DFT results

(0001) ordered In₀.₅Al₀.₅O surface [R3̄m, No. 166]; r2SCAN; work function Φ: 3.9 eV
Y2Ir3Al [R-3m], (0001) surface, ending in Y over 3 Ir; r2SCAN; work function Φ: 2.2 eV
ZrAuGa [P-6m2], (11-20) surface, 8.7 Å film; r2SCAN+SOC; work function Φ: 4.5 eV
(0 0 1) ZnPdIr₂Mg₂Y₃ surface [Amm2, No. 38], top layer Zn, then 2 Y; r2SCAN; work function Φ: 3.0 eV
(0 1 1) ordered Hf₁.₅Ti₀.₅N surface [Amm2, No. 38], top layer half a layer of N, then Hf; r2SCAN; work function Φ: 4.2 eV
(101̄0) Hf₄CN₃ surface [P3̄m1, No. 164], film thickness 8.2 Å; HSE06; work function Φ: 3.5 eV
(101̄1) Ga₂La₂Te surface [R3̄m, No. 166], top layer La, then Ga; r2SCAN+rVV10; work function Φ: 2.6 eV
CoGe [P21/c], (012) surface; r2SCAN; work function Φ: 4.5 eV
(1 0 0) FeMnYGe₂ surface [I4̄m2, No. 119], film thickness 3.9 Å; r2SCAN+rVV10; work function Φ: 4.2 eV
(0 0 1) Ni₂SrP₄ surface [Fddd, No. 70], top layer half a layer of Sr, then 2 P; r2SCAN; work function Φ: 3.2 eV
W4Mo [I4/m], (501) surface; r2SCAN; work function Φ: 4.2 eV
(112̄1) Al₃Cu₂IrHf₃ surface [P6̄2m, No. 189], top layer IrAl, then Hf; r2SCAN; work function Φ: 4.4 eV